Computed values

formula, symmetry, system, functional, strain energy Es [meV atom⁻¹], axial stress under uniaxial loading (tensile positive) [GPa]
MgCd3SeTe3, P3m1, -1.5% uniaxial strain along [11-20], PET-MAD-S 1.6 (machine-learned potential), 0.802, -0.520